PBEsol, harmonic gives YTa3N6 (P21/m) a lowest non-acoustic phonon frequency at Γ using the PBEsol functional (negative values denote imaginary modes) of 36 1/cm, a highest Γ-point phonon frequency without LO-TO splitting (PBEsol) of 795 1/cm, a lowest cell-doubling zone-boundary phonon frequency from PBEsol (imaginary frequencies given as negative) of 29 1/cm, a PBEsol frequency of the most unstable phonon mode (negative, or 0 if no mode is unstable) of 0 1/cm, a maximum phonon frequency (PBEsol) of 797 1/cm and a ⟨ωph⟩ from PBEsol of 378 1/cm.